Computed values

When monoclinic SrAlSiN3 (space group P2_1, monoclinic) is calculated with r2SCAN, the formation energy is -1.47 eV/atom.